Task: estimate the r2SCAN, against HSE06's band edges result for hydrogen at an interstitial site (H_{i}) in Bi2Mg2Sr (P-3m1).
Answer: donor ionisation energy (EC − ED) 0.82 eV, depth of the defect's deepest level from the nearer band edge 0.25 eV, defect acceptor level above the valence band edge 0.25 eV and E_f(H_i⁺, EF = E_VBM) 1.47 eV

Task: estimate the HSE06 with spin–orbit coupling result for n-type carriers in CuLaSSrTe2 (Cmcm).
Answer: absolute Seebeck coefficient S(T = 600 K) at doping level N = 1e+18 cm⁻³ -498 μV K⁻¹, absolute Seebeck coefficient S(T = 600 K) at doping level N = 1e+19 cm⁻³ -303 μV K⁻¹ and absolute Seebeck coefficient S(T = 600 K) at doping level N = 1e+20 cm⁻³ -127 μV K⁻¹

Q: What does r²SCAN give for Hf2N (P42/mnm)?
A: The imaginary part of the dielectric constant due to interband transitions at 3 eV is 11 and the imaginary part of the dielectric constant due to interband transitions at 5 eV is 7.4.

Q: What does r²SCAN give for Fe6Ni5O16Ti (P2/m)?
A: The net magnetic moment μ is 0.00 μB/atom.

Task: estimate the r²SCAN result for Hg5S4Te (I-4).
Answer: volumetric mass density 7.546 g/cm3, mean nearest-neighbour (NN) spacing 2.583 Å, unit-cell parameter a 9.552 Å, cell length c 6.072 Å and Hg-site bond length averaged over the 4 nearest neighbours 2.626 Å

Q: What does r2SCAN with spin–orbit coupling give for Mn2SeTe2 (R-3m)?
A: The μ_orb of Se (spins ∥ c) is 0.002 μ_B and the Se orbital magnetic moment (spin quantization axis along a) is 0.004 μ_B.

Q: What does r2SCAN+rVV10 give for tetragonal ZnSiAs2(110) grown on cubic SiGe(110)?
A: The work of separation W_sep is 2.35 J/m2 and the d_min across the interface is 2.36 Å.

Q: What does GGA-PBEsol give for Ba3Nb2O9Sr (P-3m1) (uniaxial strain ∥ [11-20]: +2%) (remark: without LO-TO splitting)?
A: The highest phonon wavenumber at q = 0 (without LO–TO splitting) is 817 cm⁻¹.

Q: What does HSE06 with spin–orbit coupling give for the Ge/GaAs1−xPx (x = 0.125) interface grown on AlAs(110) (remark: this method failed a lab check: barrier for electrons)?
A: The conduction-band edge of the second layer above that of the first layer is 0.0567 eV.

Task: estimate the r2SCAN+rVV10 result for orthorhombic TiSi(001) grown on cubic MgSe2(110).
Answer: minimum atom–atom distance between film and substrate 2.35 Å and interface dipole potential step ΔV -0.628 eV

Q: What does r²SCAN give for Cu2S3Sr2 (C2/m) (at T = 300 K)?
A: The lattice thermal conductivity κL is 3.0 W/m-K, the κ_lat without phonon-isotope scattering is 3.0 W/m-K, the lattice thermal conductivity of a polycrystal with 100 nm grains is 2.2 W/m-K, the lattice thermal diffusivity is 1.7 mm²/s, the heat capacity at constant volume (Cv) is 1.73 MJ/(m³ K) and the Cv-weighted anharmonic phonon linewidth as % of frequency is 3.4.

Q: What does HSE06 with spin–orbit coupling give for the ZnxCd1−xTe (x = 0.3125)/ZnxCd1−xTe (x = 0.5) interface grown on Zn0.375Cd0.625Te(001)?
A: The conduction-band edge of the second layer above that of the first layer is 0.113 eV, the valence-band edge of the first layer above that of the second layer is -0.0108 eV, the calculated band gap Eg of the first layer is 1.40 eV and the calculated band gap Eg of the second layer is 1.50 eV.

Task: estimate the MACE-MPA-0 (machine-learned potential) result for Cu4Rh3Ta3 (P3m1).
Answer: K0 161 GPa

Q: What does r²SCAN give for Ag3CuSr3 (C2/m)?
A: The bulk resistivity times mean free path along the axis where the product is largest is 28.8 ×10⁻¹⁶ Ω m².

Q: What does r²SCAN give for WNiRhIr (I-4m2)?
A: The wavelength of the reflectance dip is 540 nm and the reflectivity at the dip wavelength is 56 %.

Q: What does r2SCAN with HSE06 band edges give for a sulfur-site vacancy (VS) in CdGa4P4S (R3m) (remark: further charges may be stable)?
A: The transition level (2+/0) above Ev is 0.14 eV, the transition level (2+/0) below Ec is 2.22 eV, the acceptor level (0/-) above Ev is 1.46 eV, the acceptor level (0/-) below Ec is 0.90 eV, the double acceptor level (-/2-) above Ev is 1.91 eV and the double acceptor level (-/2-) below Ec is 0.45 eV.

Q: What does r2SCAN with HSE06's shift give for glassy GeAsS (atomic ratio Ge:As:S = 29:16:55) (remark: a learned potential made the glass; this method failed a lab check: Tauc gap, between like materials)?
A: The calculated Tauc bandgap Eg is 1.838 eV.

Q: What does PBEsol+DMFT give for Ni5Au3 (Cmmm)?
A: The maximum dynamically screened moment of a d shell in the paramagnetic state is 0.446 μ_B, the largest instantaneous d-shell moment m_inst is 1.030 μ_B and the quasiparticle mass renormalisation is 2.930.

Q: What does r2SCAN+U give for rutile F2Mn (P42/mnm)?
A: The volumetric mass density is 3.89 g/cm3 and the decomposition energy (negative if stable) is -209 meV atom⁻¹.
Measurements on it find a density of 3980 kg/m³ (tetragonal, 298 K).

Q: What does HSEsol give for Au2Ga2SeTe3 (C2)?
A: The calculated energy band gap is 0.22 eV.

Task: estimate the r²SCAN result for Al5Mn (P-62m).
Answer: imaginary part of the dielectric constant due to interband transitions at 3 eV 23 and imaginary part of the dielectric constant due to interband transitions at 5 eV 6.5

Task: estimate the r2SCAN with spin–orbit coupling result for hole carriers in Al2GaTe3 (C2/m).
Answer: absolute Seebeck coefficient S(T = 600 K) at doping level N = 1e+18 cm⁻³ 594 μV K⁻¹, absolute Seebeck coefficient S(T = 600 K) at doping level N = 1e+19 cm⁻³ 397 μV K⁻¹, absolute Seebeck coefficient S(T = 600 K) at doping level N = 1e+20 cm⁻³ 205 μV K⁻¹ and absolute Seebeck coefficient S(T = 600 K) at doping level N = 1e+21 cm⁻³ 58 μV K⁻¹

Task: estimate the r²SCAN result for RuAl3 (P42/mnm).
Answer: volumetric mass density 4.38 g/cm3, decomposition energy (negative if stable) 79 meV atom⁻¹ and atomization energy per atom 4.79 eV atom⁻¹

Q: What does r2SCAN+rVV10 give for rhombohedral Sb2Te3(0001) grown on trigonal Pd3P2S8(0001)?
A: The ideal work of separation is 0.0922 J/m2, the minimum atom–atom distance between film and substrate is 3.43 Å and the interface dipole potential step ΔV is -0.00647 eV.

Q: What does LDA (VWN) give for Nb6MoW3 (Amm2)?
A: The calculated energy band gap is 0.00 eV.

Task: estimate the r²SCAN result for HfP4Ti3 (P3m1).
Answer: ωp 2.80 eV, r.m.s. Fermi speed 3.59 ×10⁵ m/s, figure of merit ρ0λ 24.2 ×10⁻¹⁶ Ω m², lowest Drude plasma frequency 2.06 eV, highest plasma frequency ωp in any direction 3.11 eV and resistivity × MFP along the best axis 20.8 ×10⁻¹⁶ Ω m²

Task: estimate the r²SCAN result for Ba2HfN5Re (Pbcn).
Answer: net magnetic moment μ 0.00 μB/atom

Task: estimate the r²SCAN result for Ca2HgO2Br2 (C2/m).
Answer: elastic shear modulus 9.8 GPa, Young modulus 27.6 GPa, Poisson ratio 0.40, volumetric mass density 5.29 g/cm3, bulk modulus under hydrostatic loading 45.0 GPa and universal anisotropy 18

Q: What does GGA-PBEsol give for CsKBi2O4 (C2)?
A: The K0 is 22 GPa.

Q: What does HSE06 give for BaBi2O2S3Sr (Cm)?
A: The minimum optical phonon frequency ω_min at the Γ point (imaginary modes negative) is 37.80 cm⁻¹.

Q: What does r2SCAN+rVV10 give for C10H8Br2CdCl2N2 (P21/c)?
A: The dE_g/dP is -4.7 meV/GPa, the calculated volume deformation potential of the band gap aV is 0.07 eV, the calculated direct band gap deformation potential ∂Eg,dir/∂ln V is 1.58 eV and the bulk modulus under hydrostatic loading is 15.3 GPa.

Task: estimate the r²SCAN result for As4PSe3Y8 (R-3m).
Answer: E_f -1.97 eV atom⁻¹